Calculated properties

La5B2N6 in C2/m, No. 12, v_B^{0} defect, in the boron-rich limit by r2SCAN meta-GGA -> defect formation enthalpy ΔHf 3.3 eV
LiPdAu2O4 in C2/m, No. 12, v_O^{0} defect, in the oxygen-rich limit by r2SCAN meta-GGA -> defect formation enthalpy ΔHf 1.4 eV